- V2MoCr (Fm-3m): DFT-PBEsol wavenumber of the lowest-lying optical phonon at the Brillouin zone centre (negative if imaginary) 245.5 1/cm, mean coefficient of linear thermal expansion at room temperature 6.623 10⁻⁶/K, thermodynamic Grüneisen parameter γth at room temperature 1.612, heat capacity Cp at room temperature 92.84 J/(mol K), absolute entropy at 298.15 K 100.28 J/(mol K)
- MgSe (Pmmn): DFT-r2SCAN wavenumber of the lowest-lying optical phonon at the Brillouin zone centre (negative if imaginary) 41.14 1/cm, mean coefficient of linear thermal expansion at room temperature 3.692 10⁻⁶/K, thermodynamic Grüneisen parameter γth at room temperature 0.268, heat capacity Cp at room temperature 45.92 J/(mol K), absolute entropy at 298.15 K 66.38 J/(mol K); vs lab value: MgSe (phase not stated): standard entropy = 62.8 J/(mol K) (298 K); MgSe (rock salt, Fm-3m): heat capacity = 47.98 J/(mol K) (298 K)
- ordered Sn0.25Ge0.25Si0.5O2 (C2/m): DFT-r2SCAN wavenumber of the lowest-lying optical phonon at the Brillouin zone centre (negative if imaginary) 163.1 1/cm, mean coefficient of linear thermal expansion at room temperature 4.293 10⁻⁶/K, thermodynamic Grüneisen parameter γth at room temperature 1.188, heat capacity Cp at room temperature 48.21 J/(mol K), absolute entropy at 298.15 K 35.37 J/(mol K)
- L12 ZrAl3 (Pm-3m): DFT-PBEsol wavenumber of the lowest-lying optical phonon at the Brillouin zone centre (negative if imaginary) 214.5 1/cm, mean coefficient of linear thermal expansion at room temperature 11.25 10⁻⁶/K, thermodynamic Grüneisen parameter γth at room temperature 1.652, heat capacity Cp at room temperature 92.16 J/(mol K), absolute entropy at 298.15 K 100.16 J/(mol K); vs lab value: ZrAl3 (tetragonal, I4/mmm): linear thermal expansion coefficient = 12.1 10⁻⁶/K
- Ta2TiC3 (I4/mmm): DFT-r2SCAN wavenumber of the lowest-lying optical phonon at the Brillouin zone centre (negative if imaginary) 140.7 1/cm, mean coefficient of linear thermal expansion at room temperature 5.539 10⁻⁶/K, thermodynamic Grüneisen parameter γth at room temperature 1.862, heat capacity Cp at room temperature 110.46 J/(mol K), absolute entropy at 298.15 K 112.20 J/(mol K)
- Rh2CuGa (Fm-3m): PET-OMAD-S (machine-learned potential) wavenumber of the lowest-lying optical phonon at the Brillouin zone centre (negative if imaginary) 173.5 1/cm, mean coefficient of linear thermal expansion at room temperature 11.44 10⁻⁶/K, thermodynamic Grüneisen parameter γth at room temperature 2.262, heat capacity Cp at room temperature 96.08 J/(mol K), absolute entropy at 298.15 K 128.88 J/(mol K)
- Al5P3As2 (Imm2): DFT-r2SCAN wavenumber of the lowest-lying optical phonon at the Brillouin zone centre (negative if imaginary) 86.62 1/cm, mean coefficient of linear thermal expansion at room temperature 3.427 10⁻⁶/K, thermodynamic Grüneisen parameter γth at room temperature 0.535, heat capacity Cp at room temperature 210.8 J/(mol K), absolute entropy at 298.15 K 229.7 J/(mol K)
- CsTe (Pbam): PET-OMAD-S (machine-learned potential) wavenumber of the lowest-lying optical phonon at the Brillouin zone centre (negative if imaginary) 22.79 1/cm, mean coefficient of linear thermal expansion at room temperature 42.48 10⁻⁶/K, thermodynamic Grüneisen parameter γth at room temperature 1.694, heat capacity Cp at room temperature 52.56 J/(mol K), absolute entropy at 298.15 K 113.48 J/(mol K)
- YSi2NbO8 (I-4m2): DFT-PBEsol wavenumber of the lowest-lying optical phonon at the Brillouin zone centre (negative if imaginary) 109.1 1/cm, mean clamped-ion dielectric constant 4.502, mean coefficient of linear thermal expansion at room temperature 2.840 10⁻⁶/K, thermodynamic Grüneisen parameter γth at room temperature 0.685, heat capacity Cp at room temperature 203.3 J/(mol K), absolute entropy at 298.15 K 176.4 J/(mol K)
- NbMo (Imma): PET-OMAD-S (machine-learned potential) wavenumber of the lowest-lying optical phonon at the Brillouin zone centre (negative if imaginary) 173.9 1/cm, mean coefficient of linear thermal expansion at room temperature 6.038 10⁻⁶/K, thermodynamic Grüneisen parameter γth at room temperature 1.534, heat capacity Cp at room temperature 47.10 J/(mol K), absolute entropy at 298.15 K 60.16 J/(mol K)
- CuPN2 (I-42d): DFT-PBEsol wavenumber of the lowest-lying optical phonon at the Brillouin zone centre (negative if imaginary) 118.7 1/cm, mean coefficient of linear thermal expansion at room temperature 6.543 10⁻⁶/K, thermodynamic Grüneisen parameter γth at room temperature 1.563, heat capacity Cp at room temperature 65.04 J/(mol K), absolute entropy at 298.15 K 63.36 J/(mol K)
- KSrMg4 (F-43m): DFT-PBEsol wavenumber of the lowest-lying optical phonon at the Brillouin zone centre (negative if imaginary) 104.4 1/cm, mean coefficient of linear thermal expansion at room temperature 26.04 10⁻⁶/K, thermodynamic Grüneisen parameter γth at room temperature 1.353, heat capacity Cp at room temperature 152.40 J/(mol K), absolute entropy at 298.15 K 237.96 J/(mol K)
- MgTaRu2 (Fm-3m): DFT-r2SCAN wavenumber of the lowest-lying optical phonon at the Brillouin zone centre (negative if imaginary) 153.1 1/cm, mean coefficient of linear thermal expansion at room temperature 6.911 10⁻⁶/K, thermodynamic Grüneisen parameter γth at room temperature 1.730, heat capacity Cp at room temperature 94.52 J/(mol K), absolute entropy at 298.15 K 119.00 J/(mol K)
- ordered Ge0.25Si0.75O2 (Cmmm): DFT-PBEsol wavenumber of the lowest-lying optical phonon at the Brillouin zone centre (negative if imaginary) 200.4 1/cm, mean coefficient of linear thermal expansion at room temperature 4.497 10⁻⁶/K, thermodynamic Grüneisen parameter γth at room temperature 1.218, heat capacity Cp at room temperature 44.94 J/(mol K), absolute entropy at 298.15 K 28.626 J/(mol K)
- half-Heusler LiMgN: DFT-PBEsol wavenumber of the lowest-lying optical phonon at the Brillouin zone centre (negative if imaginary) 445.6 1/cm, mean coefficient of linear thermal expansion at room temperature 13.16 10⁻⁶/K, thermodynamic Grüneisen parameter γth at room temperature 1.396, heat capacity Cp at room temperature 55.23 J/(mol K), absolute entropy at 298.15 K 41.28 J/(mol K)
- AuPt2 (P-3m1): DFT-PBEsol wavenumber of the lowest-lying optical phonon at the Brillouin zone centre (negative if imaginary) 59.38 1/cm, mean coefficient of linear thermal expansion at room temperature 9.797 10⁻⁶/K, CTE perpendicular to c at room temperature 7.670 10⁻⁶/K, CTE ∥ c at room temperature 14.05 10⁻⁶/K, thermodynamic Grüneisen parameter γth at room temperature 2.727, heat capacity Cp at room temperature 76.89 J/(mol K)
- SrCa2P2 (P-3m1): DFT-r2SCAN wavenumber of the lowest-lying optical phonon at the Brillouin zone centre (negative if imaginary) 107.3 1/cm, mean coefficient of linear thermal expansion at room temperature 12.45 10⁻⁶/K, thermodynamic Grüneisen parameter γth at room temperature 1.185, heat capacity Cp at room temperature 117.95 J/(mol K), absolute entropy at 298.15 K 160.90 J/(mol K)
- Ti2N2O (I4/mmm): PET-OMAD-S (machine-learned potential) wavenumber of the lowest-lying optical phonon at the Brillouin zone centre (negative if imaginary) 192.7 1/cm, mean coefficient of linear thermal expansion at room temperature 1.053 10⁻⁶/K, thermodynamic Grüneisen parameter γth at room temperature 0.256, heat capacity Cp at room temperature 89.15 J/(mol K), absolute entropy at 298.15 K 81.25 J/(mol K)
- Mg2Sc6C (Fm-3m): PET-OMAD-S (machine-learned potential) wavenumber of the lowest-lying optical phonon at the Brillouin zone centre (negative if imaginary) 78.55 1/cm, mean coefficient of linear thermal expansion at room temperature 10.45 10⁻⁶/K, thermodynamic Grüneisen parameter γth at room temperature 0.989, heat capacity Cp at room temperature 205.02 J/(mol K), absolute entropy at 298.15 K 252.63 J/(mol K)
- In3PAsSb (Cm): DFT-PBEsol wavenumber of the lowest-lying optical phonon at the Brillouin zone centre (negative if imaginary) 43.47 1/cm, mean coefficient of linear thermal expansion at room temperature 4.435 10⁻⁶/K, thermodynamic Grüneisen parameter γth at room temperature 0.532, heat capacity Cp at room temperature 141.78 J/(mol K), absolute entropy at 298.15 K 234.72 J/(mol K)
- CoAl3 (Cmcm): DFT-PBEsol wavenumber of the lowest-lying optical phonon at the Brillouin zone centre (negative if imaginary) 151.4 1/cm, mean coefficient of linear thermal expansion at room temperature 13.89 10⁻⁶/K, thermodynamic Grüneisen parameter γth at room temperature 1.935, heat capacity Cp at room temperature 91.72 J/(mol K), absolute entropy at 298.15 K 99.96 J/(mol K)
- quartz (SiO2) (P3_221): DFT-r2SCAN wavenumber of the lowest-lying optical phonon at the Brillouin zone centre (negative if imaginary) 132.5 1/cm, mean coefficient of linear thermal expansion at room temperature 10.63 10⁻⁶/K, CTE perpendicular to c at room temperature 12.12 10⁻⁶/K, CTE ∥ c at room temperature 7.662 10⁻⁶/K, thermodynamic Grüneisen parameter γth at room temperature 0.629, heat capacity Cp at room temperature 44.37 J/(mol K); vs lab value: linear thermal expansion coefficient = 14.6 10⁻⁶/K (low quartz, polycrystal, 273 to 683 K), linear thermal expansion coefficient = 13.2 10⁻⁶/K (α-quartz, single crystal, in the basal plane), linear thermal expansion coefficient = 14 10⁻⁶/K (low quartz, along c, 273 to 833 K), Grüneisen parameter = 0.67 (α-quartz, 293 K), heat capacity = 44.4 J/(mol K) (quartz, 300 K, constant stress)
- Sc2O2S (P-3m1): DFT-PBEsol wavenumber of the lowest-lying optical phonon at the Brillouin zone centre (negative if imaginary) 193.7 1/cm, mean coefficient of linear thermal expansion at room temperature 8.912 10⁻⁶/K, CTE perpendicular to c at room temperature 8.132 10⁻⁶/K, CTE ∥ c at room temperature 10.47 10⁻⁶/K, thermodynamic Grüneisen parameter γth at room temperature 1.585, heat capacity Cp at room temperature 101.65 J/(mol K)
- hexagonal InGaO3 (P6_3/mmc): DFT-PBEsol wavenumber of the lowest-lying optical phonon at the Brillouin zone centre (negative if imaginary) 82.21 1/cm, mean coefficient of linear thermal expansion at room temperature 5.813 10⁻⁶/K, CTE perpendicular to c at room temperature 7.475 10⁻⁶/K, CTE ∥ c at room temperature 2.490 10⁻⁶/K, thermodynamic Grüneisen parameter γth at room temperature 1.161, heat capacity Cp at room temperature 97.80 J/(mol K)